Simulation summary

With HSE06, we obtain for Ta6O (C2/m, monoclinic) a lowest optical phonon at the zone centre (negative if imaginary) of 103.2 cm⁻¹.

With PET-MAD-S 1.6 (machine-learned potential), we obtain for PbSe2 (I4/mcm) (+1.5% biaxial strain in the (001) plane, other dimensions held) a lowest optical phonon at the zone centre (negative if imaginary) of -37.02 cm⁻¹.

Calculations on BaMgCuAs2 (I-4m2, tetragonal) with PET-OMAD-S (machine-learned potential) yield a lowest optical phonon at the zone centre (negative if imaginary) of 72.81 cm⁻¹.

Calculations on TlSe-type In0.5Ga0.5Se (I4/mcm, tetragonal) with PET-OMAD-S (machine-learned potential) yield a lowest optical phonon at the zone centre (negative if imaginary) of -43.19 cm⁻¹.

With PBEsol, we obtain for ordered CdS0.4Te0.6 (Imm2, orthorhombic) a lowest optical phonon at the zone centre (negative if imaginary) of 29.54 cm⁻¹, a mean lattice thermal conductivity at 300 K of 3.355 W/(m K) and a mean lattice thermal conductivity at 300 K with a single isotope of each element of 3.391 W/(m K).

Calculations on RbTaSCl4 (C2) (+2% biaxial strain in the (010) plane) with r2SCAN yield a lowest optical phonon at the zone centre (negative if imaginary) of 36.97 cm⁻¹, a mean electronic relative permittivity of 3.191 and a long-wavelength refractive index (mean over directions) of 1.786.

With PBEsol, we obtain for Cs2VOF5 (I4mm) a lowest optical phonon at the zone centre (negative if imaginary) of 53.16 cm⁻¹, a mean electronic relative permittivity of 2.390, a long-wavelength refractive index (mean over directions) of 1.546 and a birefringence (extraordinary less ordinary index) of 0.032.

With r2SCAN, we obtain for Li2TlAsI6 (R-3, rhombohedral) (uniaxial strain ε = +2% along [0001]) a lowest optical phonon at the zone centre (negative if imaginary) of 28.34 cm⁻¹, a mean electronic relative permittivity of 5.178 and a long-wavelength refractive index (mean over directions) of 2.275.